First-principles data

With r2SCAN meta-GGA, we obtain for samarium(III) selenite in No. 2 an elastic constant C<sub>24</sub> of -18.8 GPa, an elastic constant C<sub>25</sub> of 1.3 GPa, an elastic constant C<sub>26</sub> of -5.4 GPa, an elastic constant C<sub>34</sub> of 0.2 GPa, an elastic constant C<sub>35</sub> of 3.7 GPa and an elastic constant C<sub>36</sub> of -1.7 GPa.
With r2SCAN+rVV10, we obtain for GaC<sub>4</sub>N<sub>2</sub>H<sub>4</sub>Cl<sub>3</sub> in No. 15 an elastic constant C<sub>11</sub> of 26.9 GPa, an elastic constant C<sub>12</sub> of 9.0 GPa, an elastic constant C<sub>13</sub> of 21.7 GPa, an elastic constant C<sub>22</sub> of 19.0 GPa, an elastic constant C<sub>23</sub> of 6.3 GPa and an elastic constant C<sub>33</sub> of 46.1 GPa.
Calculations on KBaPO4 in Pnma with r2SCAN meta-GGA yield an elastic constant C<sub>11</sub> of 88.6 GPa, an elastic constant C<sub>12</sub> of 43.1 GPa, an elastic constant C<sub>13</sub> of 44.6 GPa, an elastic constant C<sub>22</sub> of 108 GPa, an elastic constant C<sub>23</sub> of 38.4 GPa and an elastic constant C<sub>33</sub> of 102 GPa.
Calculations on BCr<sub>3</sub>O<sub>6</sub> in No. 62 with r2SCAN+U yield an elastic constant C<sub>44</sub> of 155 GPa, an elastic constant C<sub>55</sub> of 137 GPa and an elastic constant C<sub>66</sub> of 112 GPa.
With r2SCAN+U, we obtain for Mo<sub>3</sub>O<sub>8</sub>ScZn in No. 9 an elastic constant C<sub>44</sub> of 51.1 GPa, an elastic constant C<sub>55</sub> of 48.0 GPa, an elastic constant C<sub>66</sub> of 49.3 GPa, an elastic constant C<sub>15</sub> of -4.0 GPa, an elastic constant C<sub>25</sub> of -10.5 GPa and an elastic constant C<sub>35</sub> of 1.0 GPa.
Calculations on Cl<sub>7</sub>Dy<sub>2</sub>Rb in No. 62 with r2SCAN+rVV10 yield an elastic constant C<sub>44</sub> of 11.1 GPa, an elastic constant C<sub>55</sub> of 9.3 GPa and an elastic constant C<sub>66</sub> of 1.8 GPa.
Calculations on Lu<sub>6</sub>O<sub>17</sub>Si<sub>4</sub> in No. 13 with r2SCAN meta-GGA yield an elastic constant C<sub>11</sub> of 230 GPa, an elastic constant C<sub>12</sub> of 94.6 GPa, an elastic constant C<sub>13</sub> of 114 GPa, an elastic constant C<sub>22</sub> of 265 GPa, an elastic constant C<sub>23</sub> of 62.6 GPa and an elastic constant C<sub>33</sub> of 175 GPa.
Calculations on Fe<sub>3</sub>Pd<sub>4</sub> in No. 12 with r2SCAN meta-GGA yield an elastic constant C<sub>11</sub> of 247 GPa, an elastic constant C<sub>12</sub> of 146 GPa, an elastic constant C<sub>13</sub> of 126 GPa, an elastic constant C<sub>22</sub> of 220 GPa, an elastic constant C<sub>23</sub> of 175 GPa and an elastic constant C<sub>33</sub> of 223 GPa.